Calculated properties

r²SCAN predicts that D022 VAl3 (I4/mmm) has a compliances at 0 K (S11 + S12) of 3.11 1/TPa, a compliances at 0 K (S13) of -0.57 1/TPa and a compliances at 0 K (S33) of 3.78 1/TPa. r2SCAN+U predicts that NiCrO4 (Cmcm) has a compliances at 0 K (S11) of 5.58 1/TPa, a compliances at 0 K (S22) of 8.89 1/TPa, a compliances at 0 K (S33) of 10.8 1/TPa, a compliances at 0 K (S12) of -1.88 1/TPa, a compliances at 0 K (S13) of -2.72 1/TPa and a compliances at 0 K (S23) of -1.51 1/TPa. r²SCAN predicts that FeB-type TiSi (Pnma) has a compliances at 0 K (S11) of 5.78 1/TPa, a compliances at 0 K (S22) of 4.55 1/TPa, a compliances at 0 K (S33) of 3.57 1/TPa, a compliances at 0 K (S12) of -2.02 1/TPa, a compliances at 0 K (S13) of -1.00 1/TPa and a compliances at 0 K (S23) of -0.60 1/TPa. r²SCAN gives Nb2C (P-3m1) a compliances at 0 K (S11 + S12) of 2.00 1/TPa, a compliances at 0 K (S13) of -0.56 1/TPa and a compliances at 0 K (S33) of 2.62 1/TPa.